the (11-20) MoPZr surface [P-62m, no. 189] (outermost layer half a layer of Mo, subsurface Mo and, on the other side, outermost layer half a layer of Mo, subsurface 3 P) was studied in r²SCAN, where its mean surface energy equals 2.56 J/m² and its mean tensile surface stress averaged over directions equals 1.9 N/m.
Within r²SCAN, the (111) surface of C15 ZrFe2 [Fd-3m] (ending in half a plane of Zr over Fe and, on the other side, ending in half a plane of Zr over 3 Fe) is found to have a mean surface energy of 2.52 J/m² and a mean tensile surface stress averaged over directions of 2.1 N/m.